Calculated properties

Formula	Symmetry	Case	Theory	Computed band gap [eV]
InSnTe	R3̄m, rhombohedral	-	HSE06 hybrid DFT	0.33
MgSc₃O	Pm3̄m, cubic	+4.5% shear deformation between [110] and [001]	HSE06 hybrid DFT	0.00